## Cs1 Cu1 Er1 Se3 (#63)
r²SCAN+rVV10 results
conventional cell volume: 673.2 Å³
number of formula units Z: 4
volume per atom: 28.05 Å³

## Si6 Ti1 V1 Zr1 (#3)
PET-OMat-S (machine-learned potential) results
unit cell volume (Z = 1): 131.0 Å³

## In2Ga2AlSb5 (I-4m2)
PBEsol results
unit cell volume: 620.0 Å³
number of formula units Z: 2

## Ag1 Ga1 Se4 Si1 (#82)
r²SCAN+rVV10 results
unit cell volume (14 atoms): 348.7 Å³
volume per atom: 24.91 Å³

## Al3 Ga1 In2 Sb6 (#5)
PBE results
unit cell volume (24 atoms): 770.5 Å³
volume per atom: 32.11 Å³

## Ba1 Cu2 Se4 Ti1 (#40)
HSEsol results
unit cell volume (32 atoms): 769.9 Å³

## CaAuCd3 (I4mm)
r²SCAN results
unit cell volume (10 atoms): 239.4 Å³

## Co1 Sc2 Zr1 (#62)
PBEsol results
conventional cell volume (16 atoms): 310.6 Å³

## PaSn (Immm)
r²SCAN+rVV10 results
unit cell volume: 120.8 Å³
number of formula units Z: 2

## Heusler FeCo$_2$Ge (#225)
CHGNet 0.3.0 (machine-learned potential) results
unit cell volume: 188.0 Å³
number of atoms in the cell: 16

## TaRh3Zn2 (P4/mmm)
r²SCAN results
conventional cell volume: 85.92 Å³
number of atoms in the cell: 6
volume per atom: 14.32 Å³

## Cd1 S8 Zn7 (#156)
WC results
unit cell volume: 323.9 Å³
number of atoms in the cell: 16

## Mn7 O44 Re8 Sr10 (#147)
r²SCAN+U results
unit cell volume: 949.4 Å³
number of atoms in the cell: 69

## Fe13 Ga3 (#221)
r²SCAN results
unit cell volume (Z = 1): 192.6 Å³

## Cs$_2$PbCl$_6$ (cesium hexachloroplumbate(IV)) (#225)
r²SCAN+rVV10 results
unit cell volume: 1113 Å³
number of atoms in the cell: 36

## B2 Lu1 O6 Sc1 (#148)
PBE results
cell volume V (hexagonal axes, 30 atoms): 327.0 Å³